* Ca<sub>2</sub>Pd<sub>2</sub>Ag (No. 71): r²SCAN E<sub>f</sub> -0.6 eV atom⁻¹
* PbO (Im-3): HSE06 E<sub>f</sub> -1.0 eV atom⁻¹ [experiment: PbO (phase not stated): formation enthalpy -217.86 kJ/mol, or -1.129 eV/atom (298 K)]
* Ca<sub>3</sub>ZnO (No. 221): PBEsol E<sub>f</sub> -1.3 eV atom⁻¹
* CaInGaO4 (Cmcm): r²SCAN E<sub>f</sub> -2.3 eV atom⁻¹
* Ba<sub>3</sub>BiZr<sub>2</sub>O<sub>9</sub> (No. 164): r²SCAN E<sub>f</sub> -3.0 eV atom⁻¹
* Nd<sub>2</sub>Zn<sub>2</sub>Te (No. 166): r²SCAN E<sub>f</sub> -0.9 eV atom⁻¹
* Mg<sub>2</sub>Mn<sub>3</sub>O<sub>8</sub> (No. 186): vdW-DF-cx (remark: doubtful: it includes the strain energy of another functional's geometry) E<sub>f</sub> -2.2 eV atom⁻¹
* BaSbI (No. 63): r2SCAN+rVV10 E<sub>f</sub> -1.5 eV atom⁻¹
* Cs<sub>2</sub>NaAlH<sub>6</sub> (No. 225): LAK E<sub>f</sub> -0.3 eV atom⁻¹
* Y<sub>3</sub>Co<sub>2</sub>In<sub>4</sub> (No. 174): PET-OMat-S (machine-learned potential) E<sub>f</sub> -0.4 eV atom⁻¹
* ZnGeC (No. 2): r²SCAN E<sub>f</sub> 0.1 eV atom⁻¹
* TaTi<sub>2</sub>Si<sub>3</sub>C<sub>6</sub> (No. 156): MS2 E<sub>f</sub> 0.0 eV atom⁻¹